Calculated properties

Formula & Space group & Case & Theory & Remark & Calculated band gap E$_g$ [eV] & measured \\
\hline
LiCe2CuO2Se2 & P-4m2 & - & HSE06 & - & 3.0 & - \\
MgHfIrAl & F-43m & - & GW (G0W0 from HSE06) & - & 1.6 & - \\
Ru$_2$CaBa$_3$O$_9$ & P$\bar{3}$m1 & - & HSE06 & - & 2.6 & - \\
NdKTe$_2$ & R$\bar{3}$m & - & HSE06 & 4f levels left out & 1.9 & - \\
copper(II) tetrachlorogallate (CuGa$_2$Cl$_8$) & P2$_1$/c & - & r2SCAN+U+rVV10 & - & 1.6 & - \\
Zn$_3$Pt$_2$Sr & P6/mmm & - & r2SCAN & - & 0.0 & - \\
SnTiSr$_2$O$_6$ & C2/m & - & r2SCAN & - & 3.6 & - \\
Ca$_3$GeO$_5$ & P$\bar{4}$3m & - & rVV10 & - & 2.2 & - \\
C$_4$H$_4$N$_6$S$_4$Zn & P2$_1$2$_1$2$_1$ & - & HSE06 & - & 4.1 & - \\
ordered InP$_{0.2}$As$_{0.8}$(100) & Imm2 & 8.5 Å film & HSE03 & - & 1.4 & - \\
La2O2(CO3) & Ama2 & - & HSE06 & - & 5.5 & - \\
cubic strontium titanium oxide & Pm$\bar{3}$m & - & LDA & - & 1.7 & band gap 3.2 eV (bulk) \\